DFT results

formula, symmetry, system, method, remark, pair binding energy for Al_Zr× + Si_Zr• ⇌ (Al_Zr-Si_Zr)• (energy cost of separating the pair) [eV]
monoclinic ZrO2, P21/c, Al on Zr's site next to Si on Zr's site, HSE, the host may rearrange around Al_Zr–Si_Zr(+1), 0.89